Calculated properties

Within r2SCAN, Ni2CuAl (I4/mmm, No. 139) is found to have an energy above the hull (EAH) of 8 meV atom⁻¹, an E_coh per atom of 4.58 eV atom⁻¹, a DOS(EF) of 0.29 per eV per atom, a Sommerfeld parameter γ from the bare DOS at EF of 2.76 mJ/(mol K²) and a mass density of 7.67 g/cm³.

Within r2SCAN, Sc4Rh3Pd (P4/mmm) is found to have an energy above the hull (EAH) of 6 meV atom⁻¹, an E_coh per atom of 5.59 eV atom⁻¹, a DOS(EF) of 0.40 per eV per atom, a Sommerfeld parameter γ from the bare DOS at EF of 7.52 mJ/(mol K²) and a mass density of 7.32 g/cm³.

Cu4AgAu5 (P4/mmm, No. 123) was studied in r2SCAN, where its energy above the hull (EAH) equals 0.0 meV atom⁻¹, its E_coh per atom equals 3.62 eV atom⁻¹, its DOS(EF) equals 0.28 per eV per atom, its Sommerfeld parameter γ from the bare DOS at EF equals 6.7 mJ/(mol K²), its mass density equals 14.82 g/cm³ and its spin-orbit-corrected formation energy per atom equals -0.071 eV atom⁻¹.

nickeline (NiAs) (P63/mmc) was studied in r2SCAN, where its energy above the hull (EAH) equals 8 meV atom⁻¹, its E_coh per atom equals 4.05 eV atom⁻¹, its DOS(EF) equals 0.46 per eV per atom, its Sommerfeld parameter γ from the bare DOS at EF equals 2.18 mJ/(mol K²) and its mass density equals 7.87 g/cm³. Measurements on it find a density of 7.78 g/cm³ (nickeline, specific gravity).